r²SCAN+D3(BJ) predicts that HfS4Se2Sn2 (Cm) ((001) plane strained biaxially by -1.2%) has a lowest optical-branch frequency at the BZ center (negative for an imaginary mode) of 43.08 cm-1.
HSEsol predicts that Sn4PbGeSi2 (Cm) (+1.5% biaxial strain in the (001) plane) has an average DOS within approximately ±0.2 eV of the Fermi level of 0.041 states/eV per atom, an energy relative to the unstrained structure of 3.788 meV/atom and an average of the two in-plane principal stresses (tension taken as positive) of 1.386 GPa.